{"formula": "NbAlCo4", "sg": "No. 216", "case": "1 + 1 superlattice", "xc": "PBEsol+DMFT", "largest lasting moment of a d shell in the paramagnet [μB]": 0.236, "largest instantaneous moment of a d shell [μB]": 1.742, "mass enhancement of the quasiparticles": 1.442}
{"formula": "CaPt3O6", "sg": "No. 65", "case": "Ca vacancy defect (v_Ca), in the growth that favours it most", "xc": "r2SCAN with HSE06 band edges", "remark": "further charges may be stable", "formation energy with Fermi level at valence band top (charge -2) [eV]": 2.64}